r2SCAN predicts that LaBN$_2$ (010) [P$\bar{1}$, triclinic] (terminated by N over N and La$_2$B$_2$N) has a surface energy per unit area of 1.4 J/m^2.
PET-MAD-S 1.6 (machine-learned potential) gives lanthanum diselenide (100) [Immm, orthorhombic] (film thickness 6.4 Å) a surface energy per unit area of 0.8 J/m^2.
rMS-RPBEl gives LaTlSSe (11$\bar{2}$0) [R3m, rhombohedral] (film thickness 8.6 Å) (remark: doubtful: it includes the strain energy of another functional's geometry) a surface energy per unit area of 0.4 J/m^2.
r2SCAN predicts that Cr$_3$BC (131) [Cmcm, orthorhombic] has a surface energy per unit area of 2.6 J/m^2.
r²SCAN+rVV10 predicts that Mg$_3$HgTe$_4$ (001) [I$\bar{4}$2m, tetragonal] has a surface energy per unit area of 0.4 J/m^2.
PBEsol gives the (100) surface of HfRh3B [Pm-3m] a surface energy per unit area of 2.4 J/m^2.
MEAM (force field) gives the (10-10) surface of Pt5Al [P-62m] (8.3 Å film) a surface energy per unit area of 2.2 J/m^2.
LDA predicts that the (100) surface of Ni6SnTeSe [I4mm] (7.4 Å film) (remark: doubtful: it includes the strain energy of another functional's geometry) has a surface energy per unit area of 1.5 J/m^2.
r2SCAN gives ZrFe$_4$Al$_8$ (100) [I4/mmm, tetragonal] a surface energy per unit area of 1.8 J/m^2.
r2SCAN gives Mg$_5$Se$_4$S (010) [Cmc2$_1$, orthorhombic] a surface energy per unit area of 0.5 J/m^2.
r2SCAN predicts that CoCuSb$_2$ (01$\bar{1}$1) [P$\bar{3}$m1, trigonal] has a surface energy per unit area of 0.9 J/m^2.
r²SCAN+rVV10 gives Na$_{12}$Mg$_2$W$_3$O$_{17}$ (011) [P$\bar{1}$, triclinic] a surface energy per unit area of 0.8 J/m^2.